## InGeAsS (space group P3m1)
r²SCAN+rVV10 results
hole effective mass in the ab plane: 1.1 m_0
c-axis hole mass m_h,c: 0.15 m_0

## La2Ti4CoIr3 (space group Amm2)
DFT (r2SCAN) results
D(E) averaged from about 0.4 eV below to about 0.4 eV above E_F: 0.860 states/eV per atom
ω_max(Γ) of the simulation cell: 321.6 1/cm
energy relative to the composition-weighted average of LaTi2Ir2 and LaTi2Co2 in their I4/mmm forms: 0.187 meV atom⁻¹

## FrCmSe2 (space group R-3m)
r²SCAN+rVV10 results
electron band mass: 0.52 m_0

## Zn3V2Si4O14 (space group C2/c)
r²SCAN+U results
depth of the opposite-spin VBM below the overall VBM: 2.21 eV
conduction band edge splitting ΔE_c between spin channels: 0.25 eV

## MgHgSe2 (space group P-4m2), Se vacancy, in the growth that favours it most
r²SCAN+rVV10 with HSE06 band edges results
formation energy at the VBM for charge state +2: 0.15 eV
formation energy at the VBM for charge state 0: 1.81 eV
formation energy at the VBM for charge state -1: 3.56 eV
formation energy at the VBM for charge state -2: 5.03 eV

## Li4CrSiO6 (space group C2)
hybrid DFT (HSE06) results
calculated direct gap E_g^dir: 2.41 eV

## TiW2N3 (space group P6_3mc), on the lattice of TiNb2N3
DFT (r2SCAN) results
D(E) averaged from about 0.4 eV below to about 0.4 eV above E_F: 0.501 states/eV per atom

## Li2MnSnS4 (space group Pc), at 300 K
DFT (r2SCAN) results
phonon frequency at 50% of cumulative κ_lat (grain size 100 nm): 52 1/cm
phonon frequency at 90% of cumulative κ_lat (grain size 100 nm): 116 1/cm